AcNpO5 (Immm, #71) by r2SCAN → volume of the unit cell 253.7 Å³, number of formula units Z 2
cubic chromium mononitride by revPBE (remark: not the ground state) → unit cell volume 73.24 Å³, number of formula units Z 4, volume per atom 9.156 Å³
Pd3Au12Zn (P4/mmm, #123) by r2SCAN → unit-cell volume (Z = 1) 268.3 Å³, volume per atom 16.77 Å³
Zn3Y (Pm-3m) by SCAN → unit cell volume (4 atoms) 74.78 Å³, volume per atom 18.69 Å³
GeSi3O8 (C2/m) by CHGNet 0.3.0 (machine-learned potential) → volume of the conventional unit cell 202.8 Å³, number of formula units Z 2
AgIn2 (P6_3/mmc, #194) by HSE06 → cell volume V (Z = 2) 137.0 Å³
Mn3Al2Ge3O12 garnet by r2SCAN+U → volume of the unit cell (160 atoms) 1685 Å³
InGa2B2Bi5 (R3m, #160) by r2SCAN → unit cell volume (hexagonal axes) 860.3 Å³, number of formula units Z 3
Ba2NiTiO5 (P4/mmm, #123) by r2SCAN+rVV10 → unit-cell volume 120.1 Å³, number of atoms in the cell 9
NaLi2Sb (Fm-3m) by LDA → volume of the unit cell (Z = 4) 294.0 Å³, volume per atom 18.37 Å³
Pb4CaO5 (I4/m) by PBEsol → volume of the conventional unit cell 359.4 Å³, number of atoms in the cell 20, volume per atom 17.97 Å³
Cu5S4Te (Cm) by PET-MAD-S 1.6 (machine-learned potential) → unit cell volume 370.4 Å³, number of formula units Z 2, volume per atom 18.52 Å³
sodium hydride (Fm-3m, #225) by r2SCAN → volume of the unit cell 110.2 Å³, number of atoms in the cell 8
Mg6RhSn10SbO30 (Cm, #8) by HSE06 → volume of the conventional unit cell (Z = 2) 1229 Å³
Ce2CoSi2 (C2/m) by r2SCAN → cell volume V 403.0 Å³, number of formula units Z 4
KPd2P2 (I4/mmm, #139) by r2SCAN+SOC → conventional cell volume (Z = 2) 214.9 Å³
half-Heusler yttrium platinum bismuthide by r2SCAN+rVV10 → unit-cell volume (12 atoms) 297.4 Å³, volume per atom 24.78 Å³
YAlSi (Cmcm) by r2SCAN → volume of the conventional unit cell 235.1 Å³, number of formula units Z 4
Cu4Ge (I4/m) by optB86b-vdW → conventional cell volume 123.7 Å³, number of formula units Z 2
Ag3AsSe3 (R3c, #161) by r2SCAN → unit cell volume (hexagonal axes, Z = 6) 1004 Å³
Bi5As11O23 (P1, #1) by r2SCAN+rVV10 → unit cell volume 604.5 Å³, number of formula units Z 1
ZrW2MoSe5S3 (Pm, #6) by rev-vdW-DF2 → conventional cell volume (12 atoms) 246.0 Å³
BaTm2Te4 (Pnma, #62) by r2SCAN+rVV10 → volume of the unit cell (28 atoms) 959.3 Å³, volume per atom 34.26 Å³
GaAlPAs (R3m) by rSCAN → volume of the conventional unit cell (hexagonal axes) 260.2 Å³, number of formula units Z 3
lanthanum oxytelluride (I4/mmm, #139) by PBEsol → volume of the unit cell 215.8 Å³, number of atoms in the cell 10
vacancy-ordered double perovskite rubidium hexabromotellurate by LDA → unit cell volume 1135 Å³, number of formula units Z 4
La8In (I4/mmm) by r2SCAN → unit cell volume 642.6 Å³, number of atoms in the cell 18
CaBr4 (C2/m) by r2SCAN → unit cell volume 354.1 Å³, number of atoms in the cell 10, volume per atom 35.41 Å³
MoW2O9 (P-3m1, #164) by RPBE → unit cell volume 170.0 Å³, number of formula units Z 1, volume per atom 14.17 Å³
PbHg2ZnTe4 (R3m) by MACE-MPA-0 (machine-learned potential) → unit cell volume (hexagonal axes, Z = 3) 905.5 Å³
TiNiGe2 (Pmn2_1, #31) by MACE-MPA-0 (machine-learned potential) → unit-cell volume 118.8 Å³, number of formula units Z 2
SrNdCo4O7 (C2, #5) by PBE+U → volume of the conventional unit cell (Z = 2) 360.4 Å³